Compound  Space group  Theory  Mean spin polarisation of a current that phonons alone scatter [%]  Largest spin polarisation along any direction of a current that phonons alone scatter [%]  Size of the mean spin polarisation of a current that phonons alone scatter [%]  Phonon-limited resistivity at 300 K along the best direction [μΩ cm]
Fe14CoAl  Cmmm  PBEsol  58  65  58  18.95